Computed values

GeMg$_{2}$N$_{4}$Si (Pmn2$_{1}$, no. 31) / r2SCAN / largest linear electro-optic coefficient: 0.95 pm/V / max. electro-optic FOM (n³r): 8.86 pm/V / maximum electro-optic figure of merit n³r/ε (ε along the field): 0.97 pm/V
CuF$_{6}$Si (P$\bar{1}$, no. 2) / r2SCAN / bulk modulus K: 42 GPa
FeGaIrNb (F$\bar{4}$3m, no. 216) / r2SCAN / Fe-site μ$_{spin}$ magnitude (incl. SOC): 2.32 μ_B
As$_{2}$PdS$_{3}$Sc$_{6}$ (C2/m, no. 12) / r2SCAN / NN Sc–S separation: 2.59 angstrom / NN Sc–As separation: 2.68 angstrom / NN Sc–Pd separation: 2.70 angstrom
CoS$_{6}$Ti$_{3}$ (R3, no. 146), R3-ordered, unlike-pair fraction 50% / PBEsol / magnetic moment: 0.1 μB per atom; vs experiment: CoS6Ti3 (phase not stated): saturation moment per atom = 0.05 μB (saturation moment, per intercalated metal atom)
Ni2Ge on GaAs(001) / r2SCAN with HSE06 band edges (remark: this method failed a lab check: a barrier's change between two contacts on one III–V crystal; this method failed a lab check: a barrier's change between two nitrides or other such compounds on Si or Ge) / Schottky barrier Φ$_{n}$: 0.61 eV / Schottky barrier Φ$_{p}$: 0.61 eV
La$_{3}$SnZn$_{2}$ (P$\bar{3}$m1, no. 164) / r2SCAN / ε$_{2}$^inter(0.5 eV): 41 / ε$_{2}$^inter(0.75 eV): 43 / ε$_{2}$^inter(1 eV): 40 / ε$_{2}$^inter(1.25 eV): 33 / ε$_{2}$^inter(1.5 eV): 26 / ε$_{2}$^inter(2 eV): 20
MoNbW$_{8}$ (P$\bar{1}$, no. 2) / PBEsol / electronic density of states near the Fermi level (within about 0.4 eV): 0.463 states/eV per atom / G$_{VRH}$: 146.0 GPa / E$_{Hill}$: 377.7 GPa / maximum zone-centre vibrational frequency of the computational cell: 273.0 1/cm / ΔE$_{mix}$ vs. I4/m W$_{4}$Mo and I4/m W$_{4}$Nb: -2.376 meV/atom / ν (Hill average): 0.293